Computed values

| formula | space group | system | theory | remark | result |
|---|---|---|---|---|---|
| beta-Li$_{3}$PO$_{4}$ | Pmn2$_{1}$, no. 31 | $\mathrm{V_{Li}}$, on the 2a site, fractional coordinates 0, 0.16, 0 | r²SCAN with HSE06 band edges | further charges may be stable | emission width at 300 K (electron capture at charge 0) 0.87 eV |
| CdZnS2 | Pmc21 | Zn vacancy | r²SCAN with HSE06 band edges | further charges may be stable | emission width at 300 K (electron capture at charge -1) 0.34 eV |
| InBa$_{2}$O$_{3}$F | P4/nmm, no. 129 | $\mathrm{In_{Ba}}$, Wyckoff site 2c, atomic coordinates 0.25, 0.25, 0.38 | r²SCAN with HSE06 band edges | further charges may be stable | emission width at 300 K (hole capture at charge -1) 0.65 eV |